Computed values

Within DD-r2SCANH, CsBrF2 in Pnnm (ε_biax = +1.5% in the (010) plane, all other strains zero) is found to have a theoretical smallest direct gap of 8.112 eV. C2ZnN2 in I-42d (under an applied pressure of 12 GPa) was studied in DFT-PBEsol, where its theoretical smallest direct gap equals 4.360 eV.